## Ta2RhCu (P4/mmm)
GGA-PBEsol results
lowest optical phonon at the zone centre (negative if imaginary): 101.6 cm⁻¹
resistivity from phonons at 300 K (in the basal plane): 27.10 μΩ cm
resistivity from phonons at 300 K (along c): 32.13 μΩ cm
electron-phonon coupling constant λ: 0.979
electrons' mean free path at 300 K: 2.766 nm